Crystal & Space group & Functional & Result \\
\hline
PtAsS & P2_13 & PBEsol & unit-cell volume (Z = 4) 209.3 Å³ \\
Li2CdGeTe4 & I-4 & r²SCAN+rVV10 & unit-cell volume (Z = 2) 497.1 Å³ \\
Sr2BiF2 & I4/mmm & PET-MAD-S 1.6 (machine-learned potential) & unit-cell volume 236.4 Å³; number of formula units Z 2; volume per atom 23.64 Å³ \\
La2Rh5C3 & P4/mbm & r²SCAN & unit-cell volume (Z = 2) 318.4 Å³; volume per atom 15.92 Å³ \\